With PBEsol, we obtain for TaCu [P-6m2] a product of resistivity and electron mean free path, averaged over directions of 9.894 10⁻¹⁶ Ω m², a basal-plane ρλ of 9.800 10⁻¹⁶ Ω m², a product of resistivity and electron mean free path along the c direction of 10.09 10⁻¹⁶ Ω m², a Poisson's ratio from the Hill-averaged bulk and shear moduli of 0.356, a longitudinal wave velocity of the polycrystalline aggregate of 4.309 km s⁻¹ and a transverse wave speed c_T in a polycrystalline solid of 2.037 km s⁻¹.